Simulation summary

Formula	Symmetry	Functional	Result
PdPtCuGa	F-43m	r2SCAN	unit cell volume (16 atoms) 221.0 Å³
Zr$_{3}$N$_{2}$	R$\bar{3}$c, no. 167	PBE	unit cell volume (hexagonal axes) 436.0 Å³; number of formula units Z 6
InAl$_{2}$N$_{3}$	Cmc2$_{1}$, no. 36	PBEsol	unit cell volume (24 atoms) 285.1 Å³
ScAl$_{3}$N$_{4}$	Pm$\bar{3}$m, no. 221	PET-OMat-S (machine-learned potential)	unit cell volume 75.13 Å³; number of formula units Z 1; volume per atom 9.392 Å³
MoGeSi	Cmmm	HISS+SOC	unit cell volume 166.0 Å³; number of atoms in the cell 12; volume per atom 13.83 Å³
Ni21Ga2B6	Fm-3m	r2SCAN	unit cell volume 1115 Å³; number of atoms in the cell 116
CaNi$_{2}$AlAs	I$\bar{4}$m2, no. 119	PBEsol	unit cell volume (Z = 2) 160.7 Å³
Ga$_{3}$P$_{2}$Sb	Cm, no. 8	r2SCAN	unit cell volume 548.4 Å³; number of atoms in the cell 24
Mg$_{2}$NF	Fd$\bar{3}$m, no. 227	SCAN+rVV10	unit cell volume 692.0 Å³; number of atoms in the cell 64
HfNb	P2$_{1}$/m, no. 11	HSEsol	unit cell volume (4 atoms) 78.57 Å³; volume per atom 19.64 Å³
Al4BAs5	I-4m2	GFN1-xTB (tight binding)	unit cell volume (20 atoms) 396.3 Å³
BaLaNi$_{2}$O$_{6}$	P4/mmm, no. 123	PBE	unit cell volume (10 atoms) 117.3 Å³